{"compound": "Y2Sc3Sn4", "space_group": "P21/c", "method": "r²SCAN", "elastic constant (C11) [GPa]": 123, "elastic constant (C12) [GPa]": 49.6, "elastic constant (C13) [GPa]": 37.5, "elastic constant (C22) [GPa]": 129, "elastic constant (C23) [GPa]": 38.6, "elastic constant (C33) [GPa]": 152}
{"compound": "Cr2Ni5Ru", "space_group": "Immm", "method": "r²SCAN", "reflectance (450 nm) [%]": 64, "reflectance (550 nm) [%]": 64, "reflectance (633 nm) [%]": 64, "reflectance (650 nm) [%]": 65}
{"compound": "LaRhPtAs2", "space_group": "P4/nmm", "method": "r²SCAN", "bulk modulus [GPa]": 138}
{"compound": "GaAl7N8", "space_group": "Cm", "method": "r²SCAN", "remark": "signs depend on the cell's orientation", "electrons' part of the Pockels coefficient (r11) [pm/V]": -0.55, "electrons' part of the Pockels coefficient (r21) [pm/V]": -0.04, "electrons' part of the Pockels coefficient (r31) [pm/V]": -0.05, "electrons' part of the Pockels coefficient (r53) [pm/V]": -0.05, "electrons' part of the Pockels coefficient (r62) [pm/V]": -0.04, "electrons' part of the Pockels coefficient (r23) [pm/V]": -0.08}